We ran DFT (PBEsol) on monoclinic Be2Si2P3As [C2] and found that its lowest optical phonon at the zone centre (negative if imaginary) is 152.6 cm⁻¹, its mean linear thermal expansion coefficient at 300 K is 4.166 10⁻⁶/K, its mean Grüneisen parameter at 300 K is 0.629, its heat capacity at constant pressure at 300 K is 153.68 J/(mol K) and its entropy at 298.15 K is 146.24 J/(mol K).

When Ti6MnFe [I4/mmm] is calculated with DFT (r2SCAN), the energy above hull is 51 meV/atom, the cohesive energy is 4.54 eV/atom, the states at Fermi level is 0.73 per eV per atom, the unenhanced Sommerfeld coefficient is 13.84 mJ/(mol K²) and the density is 5.46 g/cm³.

When double perovskite MnZnLa2O6 is calculated with r2SCAN+U, the isochoric heat capacity (50 K) is 34 J/(mol K), the isochoric heat capacity (100 K) is 89 J/(mol K), the isochoric heat capacity (200 K) is 164 J/(mol K), the isochoric heat capacity (298 K) is 201 J/(mol K), the isochoric heat capacity (600 K) is 235 J/(mol K) and the isochoric heat capacity (1000 K) is 244 J/(mol K).

We ran r2SCAN, quasi-harmonic to first order, at constant pressure, with the electrons' part, if any on geikielite (magnesium metatitanate) (MgTiO3) and found that its heat capacity at constant pressure at 300 K by r2SCAN is 92.5 J/(mol K). As measured, it has a heat capacity of 91.88 J/(mol K) (298 K).

When Ta2Hg2O7 pyrochlore is calculated with r2SCAN, harmonic, at constant volume, the harmonic heat capacity at 298 K by r2SCAN is 222 J/(mol K).

When glassy 73.4ZnO–26.6In2O3 (mol%) is calculated with r2SCAN+rVV10 (remark: a learned potential made the glass), the vibrational entropy at 300 K is 2.79 k_B per atom and the zero-point energy is 58.0 meV/atom.

We ran PBEsol+DMFT on monoclinic AgAu6Nb [C2/m] and found that its electronic heat capacity coefficient γ is 9.952 mJ/(mol K²).

When BaLa2Pd9 [R-3m] is calculated with DFT (r2SCAN), the energy above hull is 31 meV/atom, the cohesive energy is 4.59 eV/atom, the states at Fermi level is 0.30 per eV per atom, the unenhanced Sommerfeld coefficient is 8.5 mJ/(mol K²) and the density is 9.70 g/cm³.